DFT results

Crystal & Space group & Case & Theory & Remark & S (300 K, doping 1e+18 cm⁻³) [μV/K] & S (300 K, doping 1e+19 cm⁻³) [μV/K] & S (300 K, doping 1e+20 cm⁻³) [μV/K] & S (300 K, doping 1e+21 cm⁻³) [μV/K] \\
\hline
orthorhombic La4 Ni1 O8 & Cmmm & negative charge carriers (e⁻) & r²SCAN+U+SOC & The undoped crystal's own electrons and holes change the coefficient by 10 μV/K or more up to 10¹⁹ per cm³ at 900 K, and the second set's often at heavier doping and lower temperature too. Those values hang on the gap, and on giving electrons and holes the same relaxation time. HSE06 gives these bands a gap of 2.18 eV & -665 & -468 & -278 & -117 \\
hexagonal Au1 Bi1 Yb1 & P6$_3$mc & holes & r²SCAN+SOC & The undoped crystal's own electrons and holes change the coefficient by 10 μV/K or more up to 10²¹ per cm³ at 300 K, up to 10²¹ at 600 K and up to 10²¹ at 900 K, and the second set's often at heavier doping and lower temperature too. Those values, of which some even have their sign reversed, hang on the overlap, and on giving electrons and holes the same relaxation time. r2SCAN can close a real gap & -87 & -87 & -88 & -72 \\
SnICl & Pnma & holes & HSE06+SOC & - & 665 & 467 & 271 & 97 \\
Be2TeS & I-42d & electrons & r²SCAN+SOC & - & -453 & -264 & -106 & -27 \\
hexagonal Ga4 Mg1 Yb1 & P-6m2 & holes & HSE06+SOC & - & -10 & -10 & -10 & -4 \\
chalcopyrite AgGaSe$_2$ & - & holes & HSE06+SOC & - & 430 & 246 & 114 & 56 \\
trigonal O6 Sb1 Sc1 Ti1 & P-31c & holes & r²SCAN+SOC & - & 768 & 570 & 372 & 185 \\
rhombohedral Ga1 O6 Rh1 Zn3 & R3m & holes & r²SCAN+SOC & The undoped crystal's own electrons and holes change the coefficient by 10 μV/K or more up to 10¹⁸ per cm³ at 600 K and up to 10¹⁹ at 900 K, and the second set's often at heavier doping and lower temperature too. Those values, of which some even have their sign reversed, hang on the gap, and on giving electrons and holes the same relaxation time. r2SCAN usually makes a gap too narrow. HSE06 gives these bands a gap of 2.30 eV; The holes are so heavy that they may hop rather than move in bands, which the calculation assumes & 725 & 527 & 328 & 122 \\